Calculated properties

[r²SCAN+rVV10] cesium cobalt scandium selenide CsCoScSe3 in Cmcm, No. 63: total spin moment = 0.00 μB per formula unit
[DFT-r2SCAN] Hf3SiO8 in C2, No. 5: magnetic moment = 0.00 μB per formula unit
[DFT-r2SCAN] Sc-Co-Ni-Zn compound Sc6Co3NiZn2 in I4mm, No. 107 (remark: another spin order may be lower): total magnetic moment = 1.85 μB per formula unit
[r²SCAN0] Cs2Pd2CoS4 in Fmmm (remark: other calculations of this phase find no net moment): magnetic moment = 1.00 μB/formula unit
[r²SCAN+rVV10] rubidium lithium neptunium selenide Rb3LiNp3Se8 in R-3m, No. 166: net moment = 0.00 μB/formula unit
[revTPSS] hafnium manganese oxide Hf3MnO in Pm-3m, No. 221 (remark: another spin order may be lower): total spin moment per formula unit = 2.64 μB
[DFT-r2SCAN] Lu4N2S3 in Pnnm, No. 58: net moment per formula unit = 0.00 μB
[r²SCAN+rVV10] sodium barium rhodium arsenide NaBaRh4As4 in Cmmm, No. 65: magnetic moment = 0.00 μB/formula unit
[DFT-r2SCAN] Fe-Zn compound Fe2Zn in Fd-3m, No. 227: net magnetic moment = 5.11 μB per formula unit
[DFT-PBEsol] tungsten nickel boride WNiB in Pnma, No. 62: net moment per formula unit = 0.00 μB
[DFT-r2SCAN] BaLaO(BO3) in P-421m: total spin moment per formula unit = 0.00 μB
[r²SCANh] chalcopyrite copper aluminum disulfide: magnetic moment = 0.00 μB/formula unit
[DFT-r2SCAN] Ni-Zn compound Ni2Zn3 in P4_132, No. 213: total magnetic moment = 0.00 μB per formula unit
[DFT-r2SCAN] niobium carbide Nb6C5 in P3_112, No. 151: total magnetic moment = 0.00 μB/formula unit
[DFT-r2SCAN] scandium vanadium nitride ScVN2 in P6_3/mmc, No. 194: magnetic moment = 0.00 μB per formula unit
[DFT-r2SCAN] La4C in P3m1: total magnetic moment = 0.00 μB/formula unit
[DFT (LDA)] Zr-Mn-Zn-Cu compound ZrMnZn3Cu in R3m, No. 160 (remark: another spin order may be lower): total magnetic moment = 1.93 μB/formula unit
[DFT-r2SCAN] scandium indium gallium oxide ScIn2GaO6 in Pna2_1, No. 33: total magnetic moment per formula unit = 0.00 μB
[DFT-r2SCAN] GdAuSe2 in P-421m: total magnetic moment = 0.00 μB per formula unit
[DFT-r2SCAN] hafnium iron germanide HfFe6Ge6 in Immm, No. 71: total magnetic moment per formula unit = 0.00 μB
[PBE+U] FeVO4 (ferric vanadate) in P-42_1m, No. 113: total magnetic moment = 0.00 μB per formula unit
[r²SCAN+rVV10] cesium rubidium sodium hydride CsRb3NaH5 in P4/nmm, No. 129: total magnetic moment per formula unit = 0.00 μB
[vdW-DF-cx] iron aluminum silicide Fe3Al2Si4 in Cmcm, No. 63: total magnetic moment = 0.00 μB per formula unit
[r²SCAN+rVV10] manganese chromium selenide Mn3Cr2Se6 in P-3m1, No. 164 (remark: the magnetic order is undecided): total spin moment = 11.0 μB/formula unit
[r²SCAN+rVV10] Y2Se3 (yttrium(III) selenide) in R-3c, No. 167: net magnetic moment = 0.00 μB/formula unit
[DFT-r2SCAN] Ba-In-Al-Sn compound Ba5In2Al3Sn in P-6m2, No. 187: net moment = 0.00 μB/formula unit
[WC] MnBiO3 in Pm-3m (remark: another spin order may be lower): magnetic moment = 3.74 μB/formula unit
[DFT-r2SCAN] Ga3PSe3 in C222_1, No. 20: magnetic moment = 0.00 μB per formula unit
[DFT-PBE] magnesium iron arsenide MgFeAs in Pnma, No. 62: total magnetic moment = 0.00 μB per formula unit
[DFT-r2SCAN] Sr2Fe(CN)2 in Amm2, No. 38: net magnetic moment = 0.00 μB per formula unit
[DFT-r2SCAN] LaOsIrB2 in Fdd2: total magnetic moment = 0.00 μB/formula unit
[DFT-r2SCAN] barium lutetium oxide Ba2LuO4 in I4/mmm, No. 139: magnetic moment = 1.00 μB/formula unit